Simulation summary

r2SCAN+rVV10 predicts that B1 Bi1 Hf2 (P6₃/mmc, hexagonal) has a total magnetic moment per atom of 0.00 μ_B/atom.
rev-vdW-DF2 predicts that Br2 F2 Pt1 (Pmna, orthorhombic) has a total magnetic moment per atom of 0.00 μ_B/atom.
r2SCAN predicts that Mg7Ti9N16 (P2/m) has a total magnetic moment per atom of 0.00 μ_B/atom.
r2SCAN gives Ga1 Ni1 S2 (I2₁2₁2₁, orthorhombic) a total magnetic moment per atom of 0.25 μ_B/atom.
AM05 predicts that Ca2 Li1 O6 Ru1 (I4/m, tetragonal) (+1.6% uniaxial strain along [110]) has a total magnetic moment per atom of 0.06 μ_B/atom.
r2SCAN+U+rVV10 predicts that BiCrO4 (P2/c) has a total magnetic moment per atom of 0.17 μ_B/atom.
r2SCAN predicts that Al3 U1 (Pm-3m, cubic) has a total magnetic moment per atom of 0.00 μ_B/atom.
r2SCAN+rVV10 predicts that Mn1 Te3 Ti1 (R-3, rhombohedral) has a total magnetic moment per atom of 0.00 μ_B/atom.
r2SCAN+U predicts that Fe1 O1 (C2/c, monoclinic) has a total magnetic moment per atom of 0.00 μ_B/atom.
r2SCAN gives O5 Sc6 (C2/m, monoclinic) a total magnetic moment per atom of 0.00 μ_B/atom.
r2SCAN gives Be6P3N (I-4m2) a total magnetic moment per atom of 0.00 μ_B/atom.
r2SCAN predicts that La3 Y2 (P-3m1, trigonal) has a total magnetic moment per atom of 0.00 μ_B/atom.